Simulation summary

| Compound | Space group | System | Functional | Remark | Result |
|---|---|---|---|---|---|
| monoclinic Nb2 O13 Se4 | Pc | self-localized hole | r²SCAN | - | trapping energy 0.61 eV; level above valence band 1.70 eV; distortion energy 1.09 eV |
| LaPS | Pnma | self-trapped hole | r²SCAN | no self-trapped carrier was found | trapping energy 0.00 eV |
| KNaLaNbO5 | P4/nmm | self-trapped electron | r²SCAN | - | trapping energy 0.66 eV; level below conduction band 1.85 eV; distortion energy 1.19 eV; hopping barrier 0.42 eV |
| Bi2Mo3O12 | P21/c | self-trapped electron | r²SCAN | - | trapping energy 0.56 eV; level below conduction band 1.49 eV; distortion energy 0.93 eV |
| inverse spinel Mg$_{2}$SnO$_{4}$ | Imma | self-localized hole | r²SCAN | - | trapping energy 0.81 eV; level above valence band 2.04 eV; distortion energy 1.23 eV |
| monoclinic B10 H4 K4 O19 | C2/c | electron trapped by its own lattice distortion | r²SCAN | the carrier may be free | trapping energy 1.06 eV; level below conduction band 4.08 eV; distortion energy 3.02 eV |